PBE gives ordered CaS0.5Se0.5 (P-6m2, #187) a V/N of 30.4 Å³ per atom.

r²SCAN gives H6LaOs (R-3m, #166) a calculated density of 7.10 g/cc, an energy above the convex hull of competing phases of 207 meV/atom, a cohesive energy of 3.51 eV/atom and a D(EF) of 0.15 per eV per atom.

r²SCAN predicts that Fe6Ga4Mo2Sc (Immm, #71) has a magnetization M of 0.00 μB/atom.

the Bethe-Salpeter equation (on r²SCAN's bands) gives KSbBr2Cl2 (P2/c) an Eb^BSE (lowest singlet exciton) of 0.901 eV, a splitting between the lowest singlet and the lowest bright exciton of 0.000 meV, a total oscillator strength of the first bright excitonic transition of 4.38 per nm³, a lowest bright exciton oscillator strength for optimally polarised light of 13.1 per nm³ and an E(S1) − E(T1) of 584.8 meV.

r²SCAN gives FeSeZr (F-43m, #216) a total (electronic + ionic) dielectric constant of 36.7.

r²SCAN predicts that AgF3Pd (R-3c, #167) has a calculated density of 6.49 g/cc, an energy above the convex hull of competing phases of 4 meV/atom and a cohesive energy of 3.24 eV/atom.

r²SCAN predicts that ordered Cs0.5Rb1.5O (P-4m2, #115) has a magnetization M of 0.00 μB/atom.

VASP (PBEsol with hybrid band edges) predicts that GaSb, doped with 10^20.1 cm⁻³ Be, grown at 700 °C with anion share 0.56 (remark: in holes, at the solubility limit) has a log10 of the doping limit in cm⁻³ of 19.93.

HSE06@PBE predicts that cubic cesium silver bismuth iodide has a calculated energy band gap of 1.32 eV.

r²SCAN gives EuI2LaO2 (Pmma, #51) a calculated density of 5.98 g/cc, an energy above the convex hull of competing phases of 10 meV/atom, a cohesive energy of 5.15 eV/atom and a D(EF) of 0.65 per eV per atom.

EAM (force field) predicts that gamma-titanium aluminide (+3% biaxial strain in the (001) plane, other dimensions held) has a lowest optical phonon frequency at Γ (imaginary shown as negative) of 229.5 1/cm.

PBE gives HfN2W (11-20) (P-6m2, #187) (7.3 Å film) a calculated energy band gap of 0.00 eV.